DFT results

LDA run on Y2ScInN4 in Pmmm finished: volume of the conventional unit cell = 103.6 Å³, number of formula units Z = 1
PET-OMat-S (machine-learned potential) run on Zr2WTi2C5 in R3m finished: volume of the unit cell (hexagonal axes, 30 atoms) = 339.9 Å³, volume per atom = 11.33 Å³
LDA run on Ti2CN4 in P-3m1 finished: conventional cell volume = 70.43 Å³, number of formula units Z = 1
r2SCAN run on Sr2La2O5 in C2/m finished: volume of the conventional unit cell = 2485 Å³, number of formula units Z = 16
r²SCAN+U run on Ni4TiGeO8 in Cm finished: cell volume V = 289.8 Å³, number of formula units Z = 2
r2SCAN run on Nd2BiO2 in I4/mmm (remark: doubtful: the cell isn't fully relaxed) finished: unit cell volume (Z = 2) = 220.9 Å³
PET-MAD-S 1.6 (machine-learned potential) run on ordered AlP0.4As0.6 in R3m finished: volume of the conventional unit cell (hexagonal axes, 30 atoms) = 658.3 Å³
HSE06 run on Fr3KCl4 in Cmmm finished: unit-cell volume = 685.1 Å³, number of atoms in the cell = 16
PET-OMat-S (machine-learned potential) run on Ti5Ga2 in C2/m finished: conventional cell volume (Z = 2) = 229.6 Å³, volume per atom = 16.40 Å³
r2SCAN run on Ni9Pt in P4/m finished: conventional cell volume (Z = 1) = 110.8 Å³
PET-MAD-S 1.6 (machine-learned potential) run on InGaTe2 in R-3m finished: unit-cell volume (hexagonal axes) = 332.7 Å³, number of formula units Z = 3, volume per atom = 27.73 Å³
LDA run on BeHgS2 in Pmn21 finished: cell volume V = 147.0 Å³, number of formula units Z = 2, volume per atom = 18.37 Å³
BLYP run on LaTaO4 in P2/c finished: unit cell volume (Z = 2) = 174.9 Å³
optPBE-vdW run on Si3CGe2 in I-4m2 finished: volume of the conventional unit cell = 211.9 Å³, number of formula units Z = 2, volume per atom = 17.66 Å³
optB86b-vdW run on In3GaSe3S in R3m finished: volume of the unit cell (hexagonal axes) = 664.0 Å³, number of formula units Z = 3, volume per atom = 27.67 Å³
PET-MAD-S 1.6 (machine-learned potential) run on Ba3Ga2Ge2 in Immm finished: unit cell volume (14 atoms) = 436.3 Å³
r2SCAN run on MnNiSn in P63/mmc finished: volume of the conventional unit cell (6 atoms) = 91.59 Å³, volume per atom = 15.27 Å³
r2SCAN run on Ca3Pd2Zn in Pnma finished: cell volume = 587.3 Å³, number of formula units Z = 4
MACE-MPA-0 (machine-learned potential) run on NiAgCu2 in R3m finished: cell volume V (hexagonal axes) = 321.4 Å³, number of formula units Z = 6
r²SCAN+U run on CuMgNi2O4 in I4/mcm finished: volume of the unit cell (Z = 4) = 296.3 Å³
LDA+SOC run on Y2TeSe in P4mm finished: unit cell volume = 100.1 Å³, number of formula units Z = 1, volume per atom = 25.02 Å³
PET-OMAD-S (machine-learned potential) run on In3Lu4Ga in P4/mmm finished: cell volume = 185.9 Å³, number of formula units Z = 1
PET-OMAD-S (machine-learned potential) run on CaIn3 in Fm-3m finished: cell volume (Z = 4) = 415.6 Å³
r2SCAN run on Ti4NbAl in Cmmm finished: unit-cell volume = 203.5 Å³, number of atoms in the cell = 12